{"formula": "GaAl₃B₂As₆", "sg": "P3m1, trigonal", "xc": "GGA-PBEsol", "bulk elastic modulus [GPa]": 83}